Calculated properties

Crystal & Functional & Remark & Static permittivity of the film along the normal \\
\hline
Zr3GeO8(101) [I-42m] on top of Pt(111) [Fm-3m] & r2SCAN+rVV10 & this method missed its lab check & 26.2 \\